Sc₅HfN₆ (#12) / r2SCAN / γ (most stable face and termination) 1.44 J/m2 / work function of the most stable termination of the lowest-energy surface 2.42 eV
Fe₂Co₃Ge (#164) / r2SCAN / stiffness matrix element C11 368 GPa / stiffness matrix element C12 129 GPa / stiffness matrix element C13 105 GPa / stiffness matrix element C33 383 GPa / stiffness matrix element C44 94.4 GPa / stiffness matrix element C14 32.4 GPa
In₂GaBP₄ (#6), neutral P vacancy (VP) (site 4 of 4), supercell of 32 atoms / PBEsol (remark: doubtful) / net μ_spin per cell 0.478 Bohr magnetons / maximum local spin moment 0.049 Bohr magnetons
PaPtCu (#194) / r2SCAN / N(E_F) including spin-orbit coupling 0.63 per eV per atom
Sr₂ZnPtO₆ (#12) / r2SCAN / atomic volume 12 Å³ per atom
Y₂VO₅ (#19) / r2SCAN+U shifted to the HSE06 gap / index of refraction along a at a wavelength of 589 nm 2.23 / refractive index n_b at 589 nm 2.05 / refractive index for 589 nm light polarised parallel to the c-axis 2.09
Sc₂Mg₃Zr₃ (#38) / r2SCAN / Sc 3d contribution to N(E_F) in states per eV per Sc atom 0.74 / Zr 4d contribution to N(E_F) in states per eV per Zr atom 0.91
(112)-oriented Ba₂Cu₃AuSb₄ surface (#115), top layer CuSb, then Ba₂CuAuSb₂ / r2SCAN / isotropic surface stress f (tensile positive) 0.5 N/m
(101)-oriented Ca₂Ir₂In surface (#71), top layer In, then Ca and, on the other side, top layer Ca, then 2 Ir / r2SCAN / average surface energy 1.25 J/m2 / mean tensile surface stress averaged over in-plane directions 1.9 N/m
(001)-oriented CaCuP₂O₇ surface (#14), top layer half a layer of O, then P, O, O, half a layer of O and Cu, from the bulk band edges / r2SCAN / surface ionization potential (IP) 9.6 eV
europium(III) tungstate (#15) / HSE06+D3 (remark: D3 may have made this false) / calculated minimum direct energy gap 3.48 eV
NbRh₃(111) [Pm3̄m]/MgF₂(101) [P4₂/mnm] / r2SCAN+rVV10 with HSE06 band edges (remark: this method failed a lab check: a barrier's change between two metals on one substrate) / Schottky barrier to the conduction band 3.51 eV / Schottky barrier to the valence band 6.13 eV
IrCu (#166) / HSE06 / density of states N(E) averaged over approximately E_F ± 0.2 eV 0.771 states/eV per atom / mean Fermi speed 4.371 10⁵ m/s / Voigt–Reuss–Hill shear modulus 99.21 GPa / aggregate Young's modulus Y (VRH) 262.7 GPa / C11 475.8 GPa / C12 198.3 GPa
Sc2ZrZn (P4/mmm) / r2SCAN / reflectance at 450 nm 50 % / reflectance at 550 nm 53 % / reflectance at 633 nm 49 % / reflectance at 650 nm 49 %
TiBi2AlO6 (R3) / HSE06 / ΔE_f -2.0 eV per atom
Nd2Mn3Cu9P7 (P-6) / r2SCAN / shear modulus of elasticity 59.2 GPa / E-modulus 152 GPa / Poisson coefficient 0.28 / D_calc 6.77 g/cm³ / bulk modulus B 116 GPa / Ranganathan–Ostoja-Starzewski anisotropy index 0.05
Cd₃Zn₄O₇ (#8), neutral O vacancy (VO) (site 4 of 7), relative to the pure elements, supercell of 28 atoms / MS-B86bl (remark: doubtful: it includes the strain energy of another functional's geometry) / defect formation energy 2.4 eV
RaCuScSe₃ (#63) / r2SCAN+rVV10 / zz component of the Ra electric-field-gradient tensor in its principal axis system 12.1 ×10²¹ V/m² / Ra quadrupolar asymmetry parameter η_Q 0.43 / zz component of the Cu electric-field-gradient tensor in its principal axis system -0.48 ×10²¹ V/m² / Cu quadrupolar asymmetry parameter η_Q 0.06 / abs(C_Q) for Cu 2.57 MHz / highest pure quadrupole resonance frequency of copper 1.28 MHz
PtSe₂(0001) [P3̄m1]/NaTlO₂(101̄4) [R3̄m] / r2SCAN+rVV10 with HSE06 band edges (remark: this method failed a lab check: a barrier's change between two metals on one substrate) / Schottky barrier to the conduction band 0.645 eV / Schottky barrier to the valence band 1.18 eV
CaCdCu₄O₆ (#25), +3% (100) biaxial strain / OFR2 / calculated VBM–CBM gap 0.0 eV
BaAl(BO3)F2 (P-62c), at 600 K / r2SCAN / median heat-carrier MFP 6.4 nm / median group speed of heat-conducting phonon modes 2.6 km s⁻¹ / median phonon lifetime (heat-carrying modes) 2.6 ps
Sr₃CuPtO₆ (#15) / r2SCAN / maximum phonon wavenumber 626 cm⁻¹ / average phonon wavenumber 297 cm⁻¹ / Debye temperature from the mean phonon frequency 569 K / width of the widest forbidden frequency range between phonon bands 13 cm⁻¹ / vibrational energy at 0 K 55.2 meV per atom / specific heat at constant volume at 298 K 0.365 kJ/(kg K)
(010)-oriented K₂BaCd₂Te₄ surface (#12), slab thickness = 6.9 Å / HISS / calculated VBM–CBM gap 0.7 eV
Ni₂PdSn (#194) / HSE06 / density of states N(E) averaged over approximately E_F ± 0.2 eV 0.399 states/eV per atom
Sc₂Ni₂Sn (#65) / r2SCAN / magnetic moment per atom 0.0 μB/atom
ordered In₀.₅Ga₀.₅Y₂Sb₃ (#8) / LDA / density of states N(E) averaged over approximately E_F ± 0.4 eV 0.235 states/eV per atom
PdCu2Se (Cmcm) / r2SCAN / atomic volume 15 Å³ per atom
YbMgAu (#62) / r2SCAN / average partial charge on ytterbium by Bader partitioning 1.33 e / average partial charge on magnesium by Bader partitioning 1.40 e / average partial charge on gold by Bader partitioning -2.73 e
SrPtGe (P213) / r2SCAN / shear modulus of elasticity 22.3 GPa / E-modulus 61.0 GPa / Poisson coefficient 0.37 / D_calc 8.11 g/cm³ / bulk modulus B 78.3 GPa / Ranganathan–Ostoja-Starzewski anisotropy index 0.74
MgAu4Al3 (I4/mmm) / r2SCAN / resistivity × MFP, worst axis 11.7 ×10⁻¹⁶ Ω m²
Ca2Re8BeB7 (Cm) / Meep, on r2SCAN / contrast for dense lines and spaces on the mask 95.6 % / mask ΔBF between two pitches 5.9 nm
VCo₂Al (#225) / SevenNet-0 (machine-learned potential) / atomic volume 12 Å³ per atom